DFT results

Compound; Space group; Case; Method; Result
CsGaPH; P3m1, No. 156; -; PBEsol; "lowest zone-center optical phonon frequency (negative if imaginary) 72.89 1/cm; mean clamped-ion dielectric constant 7.293; isotropically averaged refractive index n(λ → ∞) 2.701"
Ga2Al2As3Sb; Cmm2; +2% uniaxial strain along [010]; MACE-MPA-0 (machine-learned potential); lowest zone-center optical phonon frequency (negative if imaginary) 70.42 1/cm